Computed values

Pd6AuAl2 in Fmmm, #69 by r2SCAN meta-GGA → N(E_F) including spin-orbit coupling 0.36 per eV per atom
Hf3Cu2 in I4/mmm, #139 by r2SCAN meta-GGA → N(E_F) including spin-orbit coupling 0.66 per eV per atom, E_coh (SOC) 5.26 eV per atom
La6Pt2AuN in P21/c by r2SCAN meta-GGA → N(E_F) including spin-orbit coupling 0.83 per eV per atom
BaYPt2Ga2 in P-3m1, #164 by r2SCAN meta-GGA → N(E_F) including spin-orbit coupling 0.45 per eV per atom
MgHfPt6 in P4/mmm, #123 by r2SCAN meta-GGA → N(E_F) including spin-orbit coupling 0.69 per eV per atom, E_coh (SOC) 5.72 eV per atom
NbWMo in Fmm2, #42 by r2SCAN meta-GGA → N(E_F) including spin-orbit coupling 0.47 per eV per atom
RaGdMn2O5 in P4/mmm, #123 by r²SCAN+U → N(E_F) including spin-orbit coupling 0.09 per eV per atom
Hf2TiPd4Sb4 in Pm, #6 by r2SCAN meta-GGA → N(E_F) including spin-orbit coupling 0.17 per eV per atom
Ba2Ir2Ga2B in C2/m, #12 by r2SCAN meta-GGA → N(E_F) including spin-orbit coupling 0.56 per eV per atom
TaRu2P in Pnma by r2SCAN meta-GGA → N(E_F) including spin-orbit coupling 0.31 per eV per atom, E_coh (SOC) 6.44 eV per atom
CrRhPdPt in P4mm, #99 by r2SCAN meta-GGA → N(E_F) including spin-orbit coupling 0.79 per eV per atom
LaIrCuSi2 in I-4m2 by r2SCAN meta-GGA → N(E_F) including spin-orbit coupling 0.44 per eV per atom, E_coh (SOC) 5.47 eV per atom